DFT results

Task: estimate the EAM (force field) result for TiPdNiAl (space group P-6m2, hexagonal) (+1% equibiaxial strain in (10-10)).
Answer: volume 16.3 Å³/atom

Task: estimate the PET-OMAD-S (machine-learned potential) result for TaGa (space group Cmcm, orthorhombic).
Answer: lowest optical phonon at the zone centre (negative if imaginary) 75.46 cm⁻¹

Q: What does r2SCAN meta-GGA give for Rb2SrMgBi2 (space group P-4m2) (on the lattice of Cs2SrMgBi2)?
A: The lowest optical phonon at the zone centre (negative if imaginary) is 41.17 cm⁻¹.

Task: estimate the r2SCAN with HSE06's shift result for hafnium silicon scandium oxide glass (Si/(Hf+Si+Sc) = 0.29, Sc/(Hf+Si+Sc) = 0.15) (remark: a learned potential made the glass).
Answer: computed Tauc gap 5.77 eV and refractive index at 633 nm 1.900

Q: What does r2SCAN meta-GGA give for Mg2PtGa (space group P63/mmc, hexagonal)?
A: The shear modulus is 53.3 GPa, the Young's modulus is 135 GPa, the Poisson ratio is 0.27, the density is 7.35 g/cm³, the hydrostatic bulk modulus is 93.7 GPa and the universal anisotropy index is 0.16.

Task: estimate the HSE06 + SOC result for electron transport in Y6SeO12 (space group R-3, rhombohedral).
Answer: Seebeck coefficient at 900 K (doping 1e+18 per cm³) -642 μV/K, Seebeck coefficient at 900 K (doping 1e+19 per cm³) -444 μV/K, Seebeck coefficient at 900 K (doping 1e+20 per cm³) -252 μV/K and Seebeck coefficient at 900 K (doping 1e+21 per cm³) -92 μV/K

Q: What does r2SCAN meta-GGA give for Y2CuAl (space group P4/mmm)?
A: The unscreened plasma energy of free electrons is 3.82 eV, the least unscreened plasma energy over polarisations is 3.70 eV, the lowest plasmon is 12.96 eV, the sunlight absorbed by an opaque piece is 46 %, the daylight through a 10 nm film is 24 % and the width of hyperbolic range is 0.00 eV.

Q: What does r2SCAN with HSE06 band edges give for Eu on Ca's site in Ba2CaTeO6 (space group Fm-3m) (remark: further charges may be stable)?
A: The zero phonon line (hole capture at charge 0) is 3.34 eV, the relaxation energy (hole capture at charge 0) is 0.78 eV, the mean phonon energy (hole capture at charge 0) is 75 meV, the lower bound on the Huang Rhys factor (hole capture at charge 0) is 10.4, the classical barrier to nonradiative capture (hole capture at charge 0) is 2.11 eV and the emission peak if radiative (hole capture at charge 0) is 2.57 eV.

Task: estimate the r2SCAN meta-GGA result for Ca2Au2In3Al (space group Cm, monoclinic).
Answer: absorption of a small sphere in water (400 to 700 nm) 13 μm²/μm³ and absorption of a small sphere in water (700 to 1350 nm) 5.6 μm²/μm³

Task: estimate the r2SCAN+rVV10 result for RaHoAgS3 (space group C2/m, monoclinic) (remark: 4f levels left out).
Answer: energy above hull 19 meV/atom, density 6.58 g/cm³ and formation energy with spin-orbit coupling -1.842 eV/atom

Task: estimate the r2SCAN meta-GGA result for InAlN2 (space group Pna21, orthorhombic).
Answer: energy above hull 14 meV/atom, cohesive energy 4.74 eV/atom and density 5.54 g/cm³

Task: estimate the r2SCAN+rVV10 result for silicon phosphorus zinc oxide glass (P/(Si+P+Zn) = 0.2, Zn/(Si+P+Zn) = 0.18) (remark: a learned potential made the glass).
Answer: density 2.67 g/cm³

Task: estimate the r2SCAN meta-GGA result for Ba2PrRuO6 (space group C2/m, monoclinic).
Answer: vibrational free energy (50 K) 51 meV/atom, vibrational free energy (100 K) 48 meV/atom, vibrational free energy (200 K) 33 meV/atom, vibrational free energy (298 K) 10 meV/atom, vibrational free energy (600 K) -100 meV/atom and vibrational free energy (1000 K) -303 meV/atom

Task: estimate the HSE06 hybrid DFT result for FeIrN4 (space group P21212, orthorhombic).
Answer: formation energy 0.46 eV/atom

Q: What does r2SCAN meta-GGA give for YIrO4 (space group P21/c, monoclinic)?
A: The energy above hull is 11 meV/atom, the cohesive energy is 5.87 eV/atom, the density is 7.88 g/cm³, the formation energy with spin-orbit coupling is -2.131 eV/atom and the cohesive energy with spin-orbit coupling is 5.77 eV/atom.

Task: estimate the GW (G0W0 from r2SCAN) result for BaSr5O6 (space group P-62m, hexagonal).
Answer: computed band gap 4.43 eV